Computed values

Sc₄Sb₂N in No. 139 | DFT-r2SCAN | resistivity times mean free path along worst axis: 24.7 ×10⁻¹⁶ Ω m² | spin polarisation of current: 3 %
CrNi₄Pt₇ intermetallic in No. 2 | DFT-r2SCAN | resistivity times mean free path along worst axis: 13.4 ×10⁻¹⁶ Ω m² | spin polarisation of current: 3 %
Sr₂Pt₅Zn₅ intermetallic in No. 47 | DFT-r2SCAN | resistivity times mean free path along worst axis: 27.1 ×10⁻¹⁶ Ω m²
In₈Bi intermetallic in No. 139 | DFT-r2SCAN | resistivity times mean free path along worst axis: 10.9 ×10⁻¹⁶ Ω m²
TiVW₄ intermetallic in No. 12 | DFT-r2SCAN | resistivity times mean free path along worst axis: 9.49 ×10⁻¹⁶ Ω m² | spin polarisation of current: 12 %
bismuth americium sulfide Bi₃AmS₆ in No. 11 | r²SCAN+rVV10 | resistivity times mean free path along worst axis: 688 ×10⁻¹⁶ Ω m² | spin polarisation of current: 100 %
BiPtAlO6 in P-31c | DFT-r2SCAN | resistivity times mean free path along worst axis: 285 ×10⁻¹⁶ Ω m²
Zr3Cu2Al in P4/mmm | DFT-r2SCAN | resistivity times mean free path along worst axis: 24.4 ×10⁻¹⁶ Ω m²
YbNb(BO3)2 in R-3 | DFT-r2SCAN | resistivity times mean free path along worst axis: 84.6 ×10⁻¹⁶ Ω m² | spin polarisation of current: 100 %
Y₃NiIn₅ intermetallic in No. 189 | DFT-r2SCAN | resistivity times mean free path along worst axis: 49.6 ×10⁻¹⁶ Ω m²
Pt₆CuAl₅ intermetallic in No. 71 | DFT-r2SCAN | resistivity times mean free path along worst axis: 18.0 ×10⁻¹⁶ Ω m²
titanium cobalt zinc boride Ti₂Co₅ZnB₂ in No. 127 | DFT-r2SCAN | resistivity times mean free path along worst axis: 113 ×10⁻¹⁶ Ω m²
nickel iridium silicide NiIr₃Si₂ in No. 26 | DFT-r2SCAN | resistivity times mean free path along worst axis: 28.5 ×10⁻¹⁶ Ω m²
AgLa₄GeN in No. 63 | DFT-r2SCAN | resistivity times mean free path along worst axis: 378 ×10⁻¹⁶ Ω m²
strontium lanthanum gold silicide SrLaAuSi₃ in No. 69 | DFT-r2SCAN | resistivity times mean free path along worst axis: 32.2 ×10⁻¹⁶ Ω m²
BaNi2Ga3 in Cmcm | DFT-r2SCAN | resistivity times mean free path along worst axis: 26.8 ×10⁻¹⁶ Ω m²
chromium rhodium oxide CrRhO₄ in No. 65 | r²SCAN+U | resistivity times mean free path along worst axis: 34.1 ×10⁻¹⁶ Ω m² | spin polarisation of current: 71 %
InTa₄C₂As in No. 187 | DFT-r2SCAN | resistivity times mean free path along worst axis: 32.1 ×10⁻¹⁶ Ω m²
Ti2AgAl3 in R-3m | DFT-r2SCAN | resistivity times mean free path along worst axis: 22.2 ×10⁻¹⁶ Ω m² | spin polarisation of current: -48 %
rhodium antimonide Rh₅Sb in No. 65 | DFT-r2SCAN | resistivity times mean free path along worst axis: 15.2 ×10⁻¹⁶ Ω m²
WRu₃ intermetallic in No. 59 | DFT-r2SCAN | resistivity times mean free path along worst axis: 10.5 ×10⁻¹⁶ Ω m²
CrFeAl₁₂ intermetallic in No. 38 | DFT-r2SCAN | resistivity times mean free path along worst axis: 30.8 ×10⁻¹⁶ Ω m² | spin polarisation of current: -8 %
Cu4Au5Ga in P4/mmm | DFT-r2SCAN | resistivity times mean free path along worst axis: 10.4 ×10⁻¹⁶ Ω m²
Mg3Ni2In4 in C2/m | DFT-r2SCAN | resistivity times mean free path along worst axis: 16.6 ×10⁻¹⁶ Ω m²